Calculated properties

* cubic Ga3AlP4 in P-43m, Al 2p3/2 level: hybrid DFT (HSE06) binding energy relative to the valence band maximum 72.50 eV
* pyrochlore yttrium ruthenate, Y 3d5/2 level: hybrid DFT (HSE06) binding energy relative to the valence band maximum 154.72 eV
* zinc-blende boron phosphide in F-43m, P 2p level, reference: CoP, in space group 62: DFT (r2SCAN) binding energy relative to the valence band maximum 129.20 eV, chemical shift of the core level -0.30 eV, core-level shift in the initial-state approximation -1.28 eV, final-state contribution to the core-level shift 0.98 eV
* tetragonal bismuth copper oxyselenide in P4/nmm, Cu 2p3/2 level: hybrid DFT (HSE06) binding energy relative to the valence band maximum 929.67 eV